First-principles data

| formula | symmetry | method | n | birefringence δ |
|---|---|---|---|---|
| AgPbO2 | C2/m | r2SCAN, of the electrons alone, at long wavelengths | 2.597 | 0.543 |